DFT results

formula; space group; theory; result
Ga3AlP3As; Cm; PET-OMAD-S (machine-learned potential); "cell volume V 332.9 Å³; number of formula units Z 2"
AuGe2; Pa-3; r2SCAN; "cell volume V 238.1 Å³; number of atoms in the cell 12"